Computed values

Compound  Symmetry  Theory  Result
AgAlSTe  Cc  r2SCAN+D3(BJ)+SOC  unit cell volume (Z = 4) 402.3 Å³; volume per atom 25.15 Å³
C₇H₅BrS₂  P2₁  r2SCAN+D3(BJ)  unit cell volume (30 atoms) 399.5 Å³
Au₂TlBiCl₆  R3̄  MACE-MPA-0 (machine-learned potential)  unit cell volume (hexagonal axes, Z = 3) 994.6 Å³
3R-tantalum disulfide  R3m  optPBE-vdW  unit cell volume (hexagonal axes, 9 atoms) 183.1 Å³